Calculations on CeHf$_7$O$_{16}$ (P1) with r2SCAN (remark: signs depend on the cell's orientation) yield a second-order nonlinear coefficient d$_{14}$ of 1.17 pm/V, a second-order nonlinear coefficient d$_{32}$ of -1.13 pm/V, a second-order nonlinear coefficient d$_{22}$ of -1.00 pm/V and a second-order nonlinear coefficient d$_{33}$ of 0.89 pm/V.

Calculations on Ba$_4$Zr$_3$TiO$_{12}$ (I4mm) with r2SCAN (remark: signs depend on the cell's orientation) yield a second-order nonlinear coefficient d$_{33}$ of 2.31 pm/V and a second-order nonlinear coefficient d$_{31}$ of 1.37 pm/V.

Calculations on TiIrZnAl (F-43m) with r2SCAN (remark: signs depend on the cell's orientation) yield a second-order nonlinear coefficient d$_{14}$ of -176 pm/V.

Calculations on Mg$_2$ZnO$_3$ (Cc) with r2SCAN (remark: signs depend on the cell's orientation) yield a second-order nonlinear coefficient d$_{33}$ of 2.46 pm/V, a second-order nonlinear coefficient d$_{12}$ of 1.61 pm/V, a second-order nonlinear coefficient d$_{11}$ of -1.55 pm/V, a second-order nonlinear coefficient d$_{31}$ of -1.16 pm/V, a second-order nonlinear coefficient d$_{32}$ of -1.06 pm/V and a second-order nonlinear coefficient d$_{13}$ of -0.01 pm/V.

With r2SCAN, we obtain for BaCaZnAs$_2$ (Cmc2$_1$) (remark: signs depend on the cell's orientation) a second-order nonlinear coefficient d$_{33}$ of -9.15 pm/V, a second-order nonlinear coefficient d$_{32}$ of -3.92 pm/V and a second-order nonlinear coefficient d$_{31}$ of 2.73 pm/V.

Calculations on InSb$_4$F$_{13}$ (I-4) with r2SCAN (remark: signs depend on the cell's orientation) yield a second-order nonlinear coefficient d$_{31}$ of 0.13 pm/V and a second-order nonlinear coefficient d$_{14}$ of 0.02 pm/V.

With r2SCAN, we obtain for BaAu$_2$GeSe$_3$S (P1) (remark: signs depend on the cell's orientation) a second-order nonlinear coefficient d$_{22}$ of 3.35 pm/V, a second-order nonlinear coefficient d$_{33}$ of -2.52 pm/V, a second-order nonlinear coefficient d$_{31}$ of 1.65 pm/V and a second-order nonlinear coefficient d$_{14}$ of -0.26 pm/V.

With r2SCAN, we obtain for SrCaMgP$_2$ (Cmc2$_1$) (remark: signs depend on the cell's orientation) a second-order nonlinear coefficient d$_{33}$ of -11.5 pm/V, a second-order nonlinear coefficient d$_{32}$ of 7.91 pm/V and a second-order nonlinear coefficient d$_{31}$ of -5.39 pm/V.

Calculations on La$_4$Ge$_3$S$_{12}$ (R3c) with r2SCAN (remark: signs depend on the cell's orientation) yield a second-order nonlinear coefficient d$_{22}$ of -6.86 pm/V, a second-order nonlinear coefficient d$_{31}$ of -3.85 pm/V and a second-order nonlinear coefficient d$_{33}$ of 2.58 pm/V.

With r2SCAN, we obtain for MgCd$_3$Te$_4$ (I-42m) (remark: signs depend on the cell's orientation) a second-order nonlinear coefficient d$_{14}$ of 43.1 pm/V.

Calculations on Y$_3$CuSiSe$_7$ (P6$_3$) with r2SCAN (remark: signs depend on the cell's orientation) yield a second-order nonlinear coefficient d$_{33}$ of 9.10 pm/V and a second-order nonlinear coefficient d$_{31}$ of 2.22 pm/V.

Calculations on Pb4SeBr6 (Imm2) with r2SCAN (remark: signs depend on the cell's orientation) yield a second-order nonlinear coefficient d$_{31}$ of 7.83 pm/V, a second-order nonlinear coefficient d$_{32}$ of 1.44 pm/V and a second-order nonlinear coefficient d$_{33}$ of 1.40 pm/V.